compound, space group, system, theory, remark, result
Ag₄HfTe₄, I4̄2m, holes in the valence band, HSE06 + SOC, -, (S²σ/τ)_max at T = 300 K 6.5 ×10¹⁰ W/(m K² s); (S²σ/τ)_max at T = 600 K 18 ×10¹⁰ W/(m K² s); (S²σ/τ)_max at T = 900 K 27 ×10¹⁰ W/(m K² s)
wurtzite-stannite Cu₂S₄SnZn, -, n-type conduction, HSE06 + SOC, -, (S²σ/τ)_max at T = 300 K 1.7 ×10¹⁰ W/(m K² s); (S²σ/τ)_max at T = 600 K 5.6 ×10¹⁰ W/(m K² s); (S²σ/τ)_max at T = 900 K 14 ×10¹⁰ W/(m K² s)
Cu₃SeTe₃V, R3m, n-type conduction, r²SCAN + SOC, "The undoped crystal's own electrons and holes change the coefficient by 10 μV/K or more up to 10¹⁹ per cm³ at 600 K and up to 10²⁰ at 900 K, and the second set's often at heavier doping and lower temperature too. Those values, of which some even have their sign reversed, hang on the gap, and on giving electrons and holes the same relaxation time. r2SCAN usually makes a gap too narrow. HSE06 gives these bands a gap of 1.03 eV", (S²σ/τ)_max at T = 300 K 20 ×10¹⁰ W/(m K² s); (S²σ/τ)_max at T = 600 K 35 ×10¹⁰ W/(m K² s); (S²σ/τ)_max at T = 900 K 43 ×10¹⁰ W/(m K² s)
Au₂BaF₈, I4̄, n-type conduction, r²SCAN + SOC, "The electrons are so heavy that they may hop rather than move in bands, which the calculation assumes", (S²σ/τ)_max at T = 300 K 4.4 ×10¹⁰ W/(m K² s); (S²σ/τ)_max at T = 600 K 4.5 ×10¹⁰ W/(m K² s); (S²σ/τ)_max at T = 900 K 3.7 ×10¹⁰ W/(m K² s)
sulvanite-type Cu₃S₄Ta, -, n-type conduction, HSE06 + SOC, -, (S²σ/τ)_max at T = 300 K 17 ×10¹⁰ W/(m K² s); (S²σ/τ)_max at T = 600 K 33 ×10¹⁰ W/(m K² s); (S²σ/τ)_max at T = 900 K 40 ×10¹⁰ W/(m K² s)
HfO₂, Pbca, holes in the valence band, HSE06 + SOC, -, (S²σ/τ)_max at T = 300 K 14 ×10¹⁰ W/(m K² s); (S²σ/τ)_max at T = 600 K 25 ×10¹⁰ W/(m K² s); (S²σ/τ)_max at T = 900 K 35 ×10¹⁰ W/(m K² s)
CuInMg₂S₄, I4̄2m, holes in the valence band, HSE06 + SOC, -, (S²σ/τ)_max at T = 300 K 24 ×10¹⁰ W/(m K² s); (S²σ/τ)_max at T = 600 K 47 ×10¹⁰ W/(m K² s); (S²σ/τ)_max at T = 900 K 54 ×10¹⁰ W/(m K² s)
As₂CdSr₂, Cmc2₁, holes in the valence band, r²SCAN + SOC, "The undoped crystal's own electrons and holes change the coefficient by 10 μV/K or more up to 10¹⁸ per cm³ at 900 K, and the second set's often at heavier doping and lower temperature too. Those values hang on the gap, and on giving electrons and holes the same relaxation time. r2SCAN usually makes a gap too narrow. HSE06 gives these bands a gap of 1.19 eV", (S²σ/τ)_max at T = 300 K 4.6 ×10¹⁰ W/(m K² s); (S²σ/τ)_max at T = 600 K 15 ×10¹⁰ W/(m K² s); (S²σ/τ)_max at T = 900 K 27 ×10¹⁰ W/(m K² s)
Ca₃O₆W, C2/m, n-type conduction, r²SCAN + SOC, -, (S²σ/τ)_max at T = 300 K 13 ×10¹⁰ W/(m K² s); (S²σ/τ)_max at T = 600 K 27 ×10¹⁰ W/(m K² s); (S²σ/τ)_max at T = 900 K 34 ×10¹⁰ W/(m K² s)
Ge7Si25, P1, electrons, HSE06 + SOC, -, (S²σ/τ)_max at T = 300 K 15 ×10¹⁰ W/(m K² s); (S²σ/τ)_max at T = 600 K 40 ×10¹⁰ W/(m K² s); (S²σ/τ)_max at T = 900 K 67 ×10¹⁰ W/(m K² s)
MgBe2S3, Cc, electrons, r²SCAN + SOC, -, peak τ-scaled power factor σS²/τ at 300 K under the constraint abs(S) ≥ 100 μV K⁻¹ 2.7 ×10¹⁰ W/(m K² s); peak τ-scaled power factor σS²/τ at 600 K under the constraint abs(S) ≥ 100 μV K⁻¹ 17 ×10¹⁰ W/(m K² s)
CaTi2O5, Pbam, electrons, HSE06 + SOC, -, (S²σ/τ)_max at T = 300 K 15 ×10¹⁰ W/(m K² s); (S²σ/τ)_max at T = 600 K 25 ×10¹⁰ W/(m K² s); (S²σ/τ)_max at T = 900 K 29 ×10¹⁰ W/(m K² s)